- K2HgPaI6 in R3: r2SCAN+rVV10 effective mass of conduction electrons within the a–b plane 19 m_e, electron effective mass along [001] 14 m_e
- Ca3Ga2N4 in C2/c, Vac_{N}, frac. coords [0.12, 0.33, 0.02], Wyckoff symbol 8f: DD-RSH-CAM (remark: further charges may be stable) (2+/3+) thermodynamic transition level above the valence band edge 0.47 eV, (2+/3+) thermodynamic transition level below the conduction band edge 3.07 eV, (+/2+) thermodynamic transition level above the valence band edge 0.85 eV, (+/2+) thermodynamic transition level below the conduction band edge 2.68 eV, (-/+) thermodynamic transition level above the valence band edge 2.94 eV, (-/+) thermodynamic transition level below the conduction band edge 0.59 eV
- CaMg6ZnO8 in P4/mmm: r2SCAN minimum Mg–O interatomic distance 2.01 angstrom, minimum Ca–O interatomic distance 2.16 angstrom, minimum Zn–O interatomic distance 2.16 angstrom
- Li2CaAg2As2 in R-3m, -0.75% uniaxial strain along [0001]: r2SCAN DOS within ~0.2 eV of EF 0.067 states/eV per atom, strain-induced change in total energy 0.321 meV/atom, uniaxial tensile stress (negative in compression) -0.619 GPa